Formula & Space group & Case & Theory & Work function [eV] \\
\hline
tetragonal ErCu4Al8 & I4/mmm, #139 & (1 0 1) face, terminated by Al over Cu2Al2 & r2SCAN & 4.3 \\